Rb2K2OCl2 [I4/mmm] | HSE | computed direct band gap 2.13 eV
Y7FeBr12 [P-1] | HSE | computed direct band gap 0.50 eV
Yb2Sn2O7 [Fd-3m] | HSE | computed direct band gap 4.08 eV
Ca2Ga2O2Se3 [P-3m1] | HSE | computed direct band gap 0.66 eV | bandgap calculated with spin–orbit coupling (SOC) 0.53 eV | computed SOC-corrected minimum direct gap 0.53 eV
KH2PO2 [C2/c] | HSE | computed direct band gap 6.73 eV | bandgap calculated with spin–orbit coupling (SOC) 6.73 eV
anatase (TiO2) | r2SCANh | computed direct band gap 3.74 eV | crystallographic density Dx 3.91 g/cm^3 | decomposition energy (negative if stable) -156 meV/atom; vs expt.: smallest direct gap 3.5 eV (anatase), density 3.9 g/cm³ (anatase)
Ag2CdGeTe4 [I-4] | HSE | computed direct band gap 0.82 eV
Ba3Al2HfO8 [P-3m1] | HSE | computed direct band gap 5.59 eV | bandgap calculated with spin–orbit coupling (SOC) 5.50 eV | computed SOC-corrected minimum direct gap 5.55 eV
La2Cu2O2TeSe [P4mm] | r²SCAN | computed direct band gap 1.62 eV | bandgap calculated with spin–orbit coupling (SOC) 1.49 eV
hexagonal GeSb4Te7 [P-3m1] | HSE | computed direct band gap 0.59 eV
C13H13F2IN2 [P-1] | HSE | computed direct band gap 4.21 eV | bandgap calculated with spin–orbit coupling (SOC) 4.20 eV | computed SOC-corrected minimum direct gap 4.21 eV
GdSb3O9 [P21/m] | HSE | computed direct band gap 3.35 eV | bandgap calculated with spin–orbit coupling (SOC) 3.35 eV
Ag2Al2SnS6 [C2/m] | HSE | computed direct band gap 2.73 eV | bandgap calculated with spin–orbit coupling (SOC) 2.43 eV | computed SOC-corrected minimum direct gap 2.73 eV
Rb2Y2PuS6 [C2/m] | HSE | computed direct band gap 2.24 eV
LuNbO4 [C2/m] | HSE | computed direct band gap 5.35 eV | bandgap calculated with spin–orbit coupling (SOC) 4.90 eV | computed SOC-corrected minimum direct gap 5.31 eV
CdCo4O8 [C2/m] | HSE | computed direct band gap 2.43 eV